Simulation summary

| Crystal | Method | Remark | Result |
|---|---|---|---|
| Ba2ZrO4(001) on a MgI2(0001) substrate | r2SCAN+rVV10 | - | separation work 0.245 J m⁻²; minimum interfacial distance 3.36 Å; interface dipole -0.206 eV |
| PtCoO2(0001) on a MgIn2S4(100) substrate | r2SCAN+rVV10 | this method failed a lab check: work of separation | separation work 3.04 J m⁻² |
| SiGe(110) on a SrTiO3(110) substrate | r2SCAN+rVV10 | - | separation work 1.80 J m⁻²; minimum interfacial distance 1.71 Å; interface dipole 1.21 eV |
| Pmmn Ag3Sn(100) on Fddd TiSi2(111) | r2SCAN+rVV10 | - | separation work 1.28 J m⁻²; minimum interfacial distance 2.48 Å; work function difference (Ag3Sn minus TiSi2) -0.0281 eV |
| Fm-3m CaTe(100) on Fm-3m PbTe(100) | r2SCAN+rVV10 | - | separation work 0.785 J m⁻²; minimum interfacial distance 3.19 Å; interface dipole -0.369 eV |
| Dy(0001) on a Hf(0001) substrate | r2SCAN+rVV10 | - | separation work 2.99 J m⁻²; minimum interfacial distance 3.03 Å; work function difference (Dy minus Hf) -1.26 eV |
| Ag(111)/Ta-ended tungsten carbide-structured TaN(0001) | r2SCAN+rVV10 | - | ideal work of separation (W_sep) 3.69 J m⁻²; min(W_sep, 2γ_metal) 2.48 J m⁻²; contact angle 0 °; interfacial distance 2.35 Å |
| NbTe2(20-1) on a Cu(111) substrate | r2SCAN+rVV10 | - | separation work 1.29 J m⁻²; minimum interfacial distance 2.55 Å; work function difference (NbTe2 minus Cu) 0.166 eV |
| Fd-3m Ge(110) on Pnma GdScO3(001) | r2SCAN+rVV10 | - | separation work 1.54 J m⁻²; minimum interfacial distance 1.93 Å |
| I-42d MgGeP2(100) on R-3m CaCN2(01-12) | r2SCAN+rVV10 | - | separation work 0.41 J m⁻²; minimum interfacial distance 1.81 Å; interface dipole 1.92 eV |
| P63/mmc GaS(0001) on P42/nmc ZrO2(101) | r2SCAN+rVV10 | - | separation work 0.488 J m⁻²; minimum interfacial distance 3.04 Å; interface dipole -0.638 eV |
| Pt(100) on a VNi3(001) substrate, coincidence cell 2 | r2SCAN+rVV10 | - | separation work 5.93 J m⁻²; minimum interfacial distance 2.46 Å; work function difference (Pt minus VNi3) 0.986 eV |
| LaOBr(001) on an InSe(0001) [P6_3/mmc] substrate | r2SCAN+rVV10 | - | separation work 0.182 J m⁻²; minimum interfacial distance 3.57 Å; interface dipole -0.0103 eV |
| Bi2O2Se(103) on an AlP(110) substrate | r2SCAN+rVV10 | - | separation work 1.37 J m⁻²; minimum interfacial distance 1.73 Å; interface dipole -0.654 eV |
| Fm-3m Al(111) on I4/mcm Ba3SiO5(001), fit 3 | r2SCAN+rVV10 | this method failed a lab check: work of separation | separation work 1.08 J m⁻² |
| AlGaAs2(001) [zincblende (100)] on a SiO2(001) [I-42d] substrate | r2SCAN+rVV10 | - | separation work 0.740 J m⁻²; minimum interfacial distance 1.80 Å; interface dipole -1.72 eV |
| ZrMo2(110) on a Sc3InN(110) substrate | r2SCAN+rVV10 | - | separation work 3.34 J m⁻²; minimum interfacial distance 2.24 Å; work function difference (ZrMo2 minus Sc3InN) 1.23 eV |
| V(110)/rutile-structured TiO2(101) | r2SCAN+rVV10 | this method failed a lab check: a work of adhesion's change between two substrates | ideal work of separation (W_sep) 3.32 J m⁻²; min(W_sep, 2γ_metal) 3.32 J m⁻²; contact angle 82 ° |
| BaO(100) on a BaS(100) substrate | r2SCAN+rVV10 | - | separation work 0.448 J m⁻²; minimum interfacial distance 2.97 Å; interface dipole -0.774 eV |
| Ta2N(10-10) on a ferroelectric orthorhombic HfO2(100) substrate | r2SCAN+rVV10 | this method failed a lab check: work of separation | separation work 3.33 J m⁻² |
| Pnma ThSe2(100) on Pnma Ca3SiO(100) | r2SCAN+rVV10 | - | separation work 0.93 J m⁻²; minimum interfacial distance 2.87 Å |
| F-43m AlSb(100) on I-4 ZnAl2Te4(100) | r2SCAN+rVV10 | - | separation work 1.22 J m⁻²; minimum interfacial distance 2.54 Å; interface dipole -0.53 eV |
| YNiSb(100) on a Cu2CdSiTe4(001) substrate | r2SCAN+rVV10 | - | separation work 1.66 J m⁻²; minimum interfacial distance 2.55 Å; interface dipole -0.388 eV |
| two-layer MgBr2 | r2SCAN+rVV10 | - | interfacial work of separation 0.176 J m⁻²; shear stiffness per unit area 9.1 GPa/nm; interlayer gap d_gap (nucleus to nucleus) 3.282 Å |